Computed values

Compound & Method & Result \\
\hline
orthorhombic LiC (101) on a monoclinic B4C (010) substrate & r2SCAN+rVV10 with HSE06 band edges & valence band offset (LiC relative to B4C) -1.96 eV; conduction band offset (LiC relative to B4C) -1.10 eV \\
monoclinic Sr2B2O5 (101) on an orthorhombic Si2N2O (110) substrate & r2SCAN+rVV10 with HSE06 band edges & valence band offset (Sr2B2O5 relative to Si2N2O) -0.84 eV; conduction band offset (Sr2B2O5 relative to Si2N2O) -1.32 eV \\